ZrTiNi6 (space group P63/mmc) by r2SCAN → shear modulus 97 GPa, Young's modulus 251 GPa